Calculated properties

crystal	symmetry	theory	result
AlBN$_{2}$	P$\bar{4}$m2, no. 115	GGA-PBEsol	volume of the unit cell (4 atoms) 32.27 Å³
Hf3MoN2	C2	GGA-PBEsol	conventional cell volume (Z = 2) 173.2 Å³
Ti$_{2}$V$_{2}$SnC$_{3}$	P6$_{3}$/mmc, no. 194	r²SCAN	volume of the conventional unit cell 188.6 Å³; number of atoms in the cell 16; volume per atom 11.79 Å³
Ca2AlO4	I4/mmm	SevenNet-0 (machine-learned potential)	volume of the unit cell (Z = 2) 165.9 Å³; volume per atom 11.85 Å³
tetragonal Na3PS4	P-421c	vdW-DF-cx	unit cell volume 338.7 Å³; number of atoms in the cell 16; volume per atom 21.17 Å³
HfPdSi	P2$_{1}$/m, no. 11	MACE-MPA-0 (machine-learned potential)	cell volume V 291.8 Å³; number of atoms in the cell 18
Fe$_{2}$Ir	C2/m, no. 12	r²SCAN	unit cell volume 154.4 Å³; number of atoms in the cell 12
Ti$_{4}$CuN$_{2}$	R$\bar{3}$m, no. 166	r²SCAN	unit cell volume (hexagonal axes) 259.3 Å³; number of atoms in the cell 21; volume per atom 12.35 Å³
Rh$_{4}$AuGa$_{3}$	P4/mmm, no. 123	r²SCAN	unit cell volume (Z = 1) 113.3 Å³; volume per atom 14.16 Å³
Bi$_{4}$O$_{4}$SeTe	C2/m, no. 12	GGA-PBE	cell volume 400.1 Å³; number of atoms in the cell 20
CoFe2TiO6	R3	r2SCAN+U	unit cell volume (hexagonal axes) 307.8 Å³; number of atoms in the cell 30; volume per atom 10.26 Å³
MoAl3	Immm	r²SCAN	volume of the conventional unit cell 119.8 Å³; number of formula units Z 2
CaCoC	P42/mmc	r²SCAN	unit cell volume 95.70 Å³; number of formula units Z 2; volume per atom 15.95 Å³
GaAlSb$_{2}$	I$\bar{4}$2d, no. 122	PET-MAD-S 1.6 (machine-learned potential)	volume of the conventional unit cell (16 atoms) 467.9 Å³; volume per atom 29.24 Å³
RbSnInBr$_{4}$Cl$_{2}$	C2, no. 5	PET-OMat-S (machine-learned potential)	volume of the unit cell (Z = 2) 701.3 Å³; volume per atom 38.96 Å³
VSn2Pt2Te10	P-3m1	rev-vdW-DF2	unit cell volume (15 atoms) 416.4 Å³